Computed values

Calculations on Cu5Mn (No. 65) with r2SCAN yield a magnetisation of 0.67 T and a spin polarisation at Fermi level of -17 %. With r2SCAN+rVV10, we obtain for Br6KNaPu (No. 163) a magnetisation of 0.15 T.